Calculated properties

We ran r2SCAN with HSE06 band edges on a Si atom occupying a B lattice site in Ga$_{7}$BN$_{8}$ (space group Cm) (in the growth limit that most favours this defect) (remark: Its formation energy is below zero at every Fermi level, so either the crystal takes up this defect in bulk, or a competing phase that would limit it isn't listed) and found that its energy of formation for net charge +1 with the electron chemical potential at the VBM is -4.00 eV and its energy of formation for net charge 0 with the electron chemical potential at the VBM is -0.63 eV. We ran r2SCAN with HSE06 band edges on Co on Hg's site in HgBeS2 (space group Pna21) (in the growth that favours it most) (remark: further charges may be stable) and found that its energy of formation for net charge +3 with the electron chemical potential at the VBM is 0.81 eV, its energy of formation for net charge +2 with the electron chemical potential at the VBM is 0.55 eV, its energy of formation for net charge +1 with the electron chemical potential at the VBM is 0.06 eV, its energy of formation for net charge 0 with the electron chemical potential at the VBM is 0.24 eV, its energy of formation for net charge -1 with the electron chemical potential at the VBM is 2.68 eV and its energy of formation for net charge -2 with the electron chemical potential at the VBM is 5.95 eV.